Simulation summary

r²SCAN run on Hg2SeTe [R3m] finished: unit cell volume (hexagonal axes) = 391.1 Å³, number of formula units Z = 3
LDA run on Ir6Ge2Si [P-6] finished: unit cell volume = 128.7 Å³, number of formula units Z = 1
WC run on SnRh [P63/mmc] finished: unit cell volume = 76.99 Å³, number of formula units Z = 2
r²SCAN run on NiSrGe2 [Cmmm] finished: unit cell volume = 317.8 Å³, number of atoms in the cell = 16